First-principles data

## Si₁₋ₓGeₓ (x = 0.59375)/Si₁₋ₓGeₓ (x = 0.28125), strained to Si₀.₅Ge₀.₅ (110)
HSE06 with spin–orbit coupling results
ΔEc (second layer relative to the first layer): -0.171 eV
ΔEv (first layer relative to the second layer): 0.238 eV
calculated band gap of the first layer: 0.925 eV
calculated band gap of the second layer: 0.993 eV